Calculated properties

RuLaAsO (space group P4/nmm) was studied in PET-OMat-S (machine-learned potential), where its cell volume V (8 atoms) equals 147.1 Å³. Within r2SCAN+rVV10, orthorhombic InS (space group Pnnm) is found to have a cell volume V (8 atoms) of 189.4 Å³. Within DFT (LDA), GaZnAu (space group F-43m) is found to have a cell volume V of 212.0 Å³ and a number of formula units Z of 4. Ba4PtP (space group C2/c) was studied in PET-OMAD-S (machine-learned potential), where its conventional cell volume (24 atoms) equals 1053 Å³. CsKNaLuF6 (space group I-4) was studied in DFT-HSE06, where its unit cell volume equals 353.3 Å³ and its number of atoms in the cell equals 20. MgPb2BaF8 (space group P4mm) was studied in DFT-HSE06, where its unit-cell volume equals 184.9 Å³ and its number of atoms in the cell equals 12. NaTlCl2 (space group R-3m) was studied in r2SCAN+rVV10, where its unit-cell volume (hexagonal axes, 12 atoms) equals 316.6 Å³. orthorhombic PtSi (space group Pnma) was studied in SCAN, where its cell volume V equals 118.2 Å³ and its number of atoms in the cell equals 8. Within DFT-r2SCAN, ReVZr2 (space group R-3m) is found to have a unit cell volume (hexagonal axes) of 221.5 Å³, a number of atoms in the cell of 12 and a volume per atom of 18.45 Å³. Within DFT-r2SCAN, AlPtV (space group P6_3/mmc) is found to have a conventional cell volume of 89.27 Å³ and a number of atoms in the cell of 6. Li2WO4 (space group Fd-3m) was studied in DFT-r2SCAN, where its conventional cell volume (56 atoms) equals 602.0 Å³. Within PET-OMAD-S (machine-learned potential), Ti5Sc (space group P-62m) is found to have a conventional cell volume (6 atoms) of 106.1 Å³. AlCu2Rh (space group P4mm) was studied in DFT-r2SCAN, where its unit cell volume equals 50.16 Å³ and its number of formula units Z equals 1. Within PET-MAD-S 1.6+D3(BJ) (machine-learned potential), ZnCd4STe4 (space group R3m) is found to have a cell volume V (hexagonal axes) of 934.2 Å³ and a number of atoms in the cell of 30. BaLaThCu2AuBi4 (space group Cc) was studied in DFT-r2SCAN, where its volume of the conventional unit cell equals 1089 Å³ and its number of atoms in the cell equals 40. AlIn4N4As (space group R3m) was studied in PET-OMat-S (machine-learned potential), where its unit cell volume (hexagonal axes, Z = 3) equals 508.5 Å³. Ru4O3F9 (space group P1) was studied in DFT-r2SCAN, where its unit cell volume (Z = 2) equals 386.9 Å³. chalcopyrite InLiTe2 (space group I-42d) was studied in DFT-PBE, where its volume of the conventional unit cell equals 545.0 Å³, its number of formula units Z equals 4 and its volume per atom equals 34.06 Å³. Within r2SCAN+rVV10, SnVTi2 (space group P4_2/mmc) is found to have a unit cell volume (8 atoms) of 136.8 Å³ and a volume per atom of 17.10 Å³. BiInAu2 (space group P-6m2) was studied in DFT-r2SCAN, where its unit-cell volume equals 96.28 Å³ and its number of atoms in the cell equals 4. VNbSb4 (space group Cm) was studied in DFT-r2SCAN, where its unit cell volume equals 263.2 Å³, its number of formula units Z equals 2 and its volume per atom equals 21.93 Å³. rock-salt TaC (space group Fm-3m) was studied in DFT-PBEsol, where its unit cell volume (8 atoms) equals 87.74 Å³ and its volume per atom equals 10.97 Å³. alpha-cristobalite SiO2 was studied in r2SCAN-L, where its volume of the unit cell equals 166.3 Å³ and its number of formula units Z equals 4. Ag6Ni (space group R-3m) was studied in EAM (force field), where its unit cell volume (hexagonal axes, 21 atoms) equals 352.7 Å³.